DFT results

With DFT-r2SCAN, we obtain for EuRuCdH6 [F-43m] a unit-cell volume of 361.8 Å³ and a number of atoms in the cell of 36.
Calculations on trigonal NaLi11Cu6Sn6 intermetallic [No. 156] with r2SCAN+rVV10 yield a unit cell volume (24 atoms) of 374.2 Å³.
With PET-OMat-S+D3(BJ) (machine-learned potential), we obtain for trigonal La2O2Se [No. 164] a unit cell volume of 101.8 Å³ and a number of formula units Z of 1.
Calculations on tetragonal CaCu2GeSe4 [No. 82] with DFT-HSE06 yield a unit-cell volume (Z = 2) of 397.9 Å³ and a volume per atom of 24.87 Å³.
Calculations on Ce3U2O10 [C2/m] with r2SCAN+U yield a unit-cell volume of 408.9 Å³ and a number of atoms in the cell of 30.
With PET-OMat-S (machine-learned potential), we obtain for tetragonal TiPd2SiGe [No. 107] a volume of the conventional unit cell (10 atoms) of 160.6 Å³.
With rev-vdW-DF2, we obtain for tetragonal Rb2SnBr2Cl4 [No. 139] a cell volume V (Z = 2) of 550.2 Å³.
With PET-OMat-S (machine-learned potential), we obtain for orthorhombic ScAlSi (scandium aluminum silicide) [No. 63] a volume of the conventional unit cell (Z = 4) of 208.7 Å³.
Calculations on monoclinic La8Y2Sb2SeS3 [No. 12] with HISS yield a volume of the conventional unit cell (32 atoms) of 981.3 Å³ and a volume per atom of 30.66 Å³.
Calculations on tetragonal Nb2CN [No. 123] with PET-OMat-S (machine-learned potential) yield a cell volume (4 atoms) of 45.00 Å³ and a volume per atom of 11.25 Å³.
With DFT-r2SCAN, we obtain for tetragonal Sc3Ru2Cu intermetallic [No. 123] a cell volume of 99.25 Å³, a number of formula units Z of 1 and a volume per atom of 16.54 Å³.
With HISS, we obtain for monoclinic CrTa4NbC6 (chromium tantalum niobium carbide) [No. 10] a unit-cell volume of 128.7 Å³ and a number of atoms in the cell of 12.
With SevenNet-l3i5 (machine-learned potential), we obtain for tetragonal Ba2Bi2O5 (barium bismuth oxide) [No. 123] a volume of the conventional unit cell of 169.2 Å³ and a number of atoms in the cell of 9.
With DFT-PBE, we obtain for Cr3Co4B7 [Cmcm] a volume of the unit cell of 464.8 Å³ and a number of atoms in the cell of 56.
With HSE06+D3, we obtain for vacancy-ordered double perovskite Rb2SnBr6 a unit-cell volume (36 atoms) of 1163 Å³ and a volume per atom of 32.31 Å³.
With vdW-DF3-opt2, we obtain for Ca4NBiTe [Cmcm] a unit-cell volume (Z = 4) of 728.1 Å³.